Formula & Space group & System & Functional & Remark & Result \\
\hline
LiTlPb2Cl6 & R3 & - & r²SCAN+rVV10 & - & calculated smallest direct gap including spin–orbit coupling (SOC) 2.77 eV \\
Y4CuAl12 & Im-3m & - & r2SCAN & - & small-sphere absorption in water over the 400–700 nm range 10 μm²/μm³; small-sphere absorption in water over the 700–1350 nm range 4.3 μm²/μm³ \\
Mn2GeS4 & I-42m & on the lattice of Mn2GeSe4 & r2SCAN & doubtful: it relaxed to a cell whose proportions differ from the given one's by over 8% & lowest zone-centre optic mode frequency (negative when imaginary) 93.15 1/cm \\
Sr3Ga3SbSi2O14 & P321 & Sr vacancy & r²SCAN with HSE06 band edges & - & emission FWHM at room temperature for electron capture in charge state -1 0.75 eV \\